According to DFT-r2SCAN, Zr6O (space group P2221) has a cell volume V (14 atoms) of 286.3 Å³.

According to MACE-MPA-0 (machine-learned potential), ordered Mg0.875Zn0.125Se (space group Cmmm, orthorhombic) has a conventional cell volume of 660.8 Å³, a number of atoms in the cell of 32 and a volume per atom of 20.65 Å³.

At the WC level, Hf3Ti4N7 (space group C2/m) shows a cell volume (28 atoms) of 290.2 Å³ and a volume per atom of 10.36 Å³.

According to DFT-r2SCAN, Ho6CoBi2 intermetallic (space group P-62m, hexagonal) has a volume of the unit cell (9 atoms) of 244.3 Å³.

At the r2SCAN+rVV10 level, the rubidium manganese iron selenide RbMnFeSe3 (space group Ama2, orthorhombic) shows a volume of the conventional unit cell (Z = 4) of 644.9 Å³ and a volume per atom of 26.87 Å³.

According to vdW-DF2, Sn3ZrO (space group Pm-3m) has a unit-cell volume (5 atoms) of 119.5 Å³ and a volume per atom of 23.90 Å³.

At the SevenNet-l3i5 (machine-learned potential) level, CdSbO3 (space group R3) shows a unit-cell volume (hexagonal axes, Z = 6) of 424.1 Å³.

At the DFT (LDA) level, ordered GaTe0.5Se0.5 (space group Cm, monoclinic) shows a unit-cell volume (8 atoms) of 211.8 Å³ and a volume per atom of 26.48 Å³.

At the DFT-PBEsol level, AlLaPtAu intermetallic (space group R3m, rhombohedral) shows a unit cell volume (hexagonal axes) of 253.9 Å³ and a number of formula units Z of 3.

At the HSE06+D3 level, LiBe3NOF8 (space group R3, rhombohedral) shows a volume of the unit cell (hexagonal axes, 126 atoms) of 1967 Å³.

According to r2SCAN+U, langasite-type Sr3Fe3NbSi2O14 has a unit-cell volume (23 atoms) of 308.2 Å³.

According to HSE12s, Ti3LiAl2 intermetallic (space group Cmmm, orthorhombic) has a unit cell volume (12 atoms) of 192.7 Å³ and a volume per atom of 16.06 Å³.

According to r2SCAN+rVV10, the cesium copper phosphide CsCu2P (space group P4/nmm, tetragonal) has a unit cell volume of 198.4 Å³ and a number of formula units Z of 2.

At the optB88-vdW level, Bi3SbS2Se4 (space group Cm, monoclinic) shows a unit cell volume (20 atoms) of 574.6 Å³ and a volume per atom of 28.73 Å³.

At the DFT-r2SCAN level, Li3MgPd4Be16 intermetallic (space group P-43m, cubic) shows a cell volume V (24 atoms) of 234.2 Å³.

According to PET-OMAD-S (machine-learned potential), WGeC2 (space group P3m1, trigonal) has a unit cell volume of 49.66 Å³ and a number of formula units Z of 1.

According to DFT-r2SCAN, RbGd2H2O2 (space group P63/mmc, hexagonal) has a unit cell volume (Z = 2) of 214.5 Å³.

According to r2SCAN+rVV10, Si (space group Ia-3) has a unit cell volume (16 atoms) of 292.2 Å³.

At the DFT-PBEsol level, Tl2HSBr (space group P21/m, monoclinic) shows a volume of the conventional unit cell (Z = 2) of 253.0 Å³.

According to DFT-r2SCAN, Sr3AlSn2 intermetallic (space group Pnma, orthorhombic) has a cell volume V of 828.5 Å³ and a number of formula units Z of 4.

According to DFT-r2SCAN, the barium magnesium silicide Ba2Mg6Si3 (space group P-62m, hexagonal) has a cell volume (11 atoms) of 284.9 Å³ and a volume per atom of 25.90 Å³.

According to DFT-r2SCAN, LuAgSn intermetallic (space group P-62m, hexagonal) has a cell volume of 202.7 Å³ and a number of atoms in the cell of 9.

According to rev-vdW-DF2, SnSb2TeSe3 (space group P1) has a cell volume (Z = 3) of 601.3 Å³.

According to MACE-MPA-0 (machine-learned potential), the tin zirconium titanium oxide Sn2ZrTiO6 (space group Pmm2, orthorhombic) has a cell volume V of 150.2 Å³ and a number of formula units Z of 1.

At the DFT-r2SCAN level, europium thiosilicate (space group P21/m, monoclinic) shows a unit-cell volume (Z = 2) of 338.7 Å³.

According to r2SCAN+D3(BJ), Sb2ScBiSe3Te3 (space group Pm, monoclinic) has a cell volume of 596.1 Å³, a number of formula units Z of 2 and a volume per atom of 29.81 Å³.

At the DFT-HSE06 level, Hf3Fe2Ni intermetallic (space group P4/mmm, tetragonal) shows a unit cell volume (6 atoms) of 93.43 Å³.

According to DFT-r2SCAN, Cd5ZnSe3STe2 (space group Cm, monoclinic) has a unit-cell volume of 701.0 Å³, a number of formula units Z of 2 and a volume per atom of 29.21 Å³.

According to MACE-MPA-0 (machine-learned potential), GaIn2 (space group I4/mmm) has a cell volume V (Z = 2) of 146.8 Å³ and a volume per atom of 24.46 Å³.

At the rVV10 level, oxygen (space group C2/m, monoclinic) shows a unit cell volume of 188.5 Å³ and a number of atoms in the cell of 16.

At the PBE+D3 level, NaCl-type hafnium carbide shows a volume of the unit cell (Z = 4) of 98.56 Å³.

At the SevenNet-0 (machine-learned potential) level, Mo2Ru7Co3 intermetallic (space group Pm, monoclinic) shows a unit cell volume of 162.4 Å³ and a number of formula units Z of 1.